First-principles data

crystal	symmetry	case	theory	result
Nb2Ga3	P4/m	-	r2SCAN meta-GGA	imaginary part of the interband dielectric function at 3 eV 16; imaginary part of the interband dielectric function at 5 eV 13
SrCdCl4	I4_1/a, #88	-	r2SCAN+rVV10	electric field gradient V_zz at Cl 9.20 ×10²¹ V/m²; electric field gradient asymmetry η at the chlorine nucleus 0.40; Cl NQCC (absolute value) 18.2 MHz; maximum chlorine nuclear quadrupole resonance (NQR) frequency 9.32 MHz
Cu2AlSeS2	Cc	-	r2SCAN meta-GGA	⟨V_Bader⟩(Cu) 13.6 Å³; ⟨V_Bader⟩(Al) 5.8 Å³; ⟨V_Bader⟩(Se) 31.1 Å³; ⟨V_Bader⟩(S) 25.3 Å³
TiV2C	Cmcm	(100) surface, ending in TiV2C over TiV2C	r2SCAN meta-GGA	surface energy γ 2.88 J m-2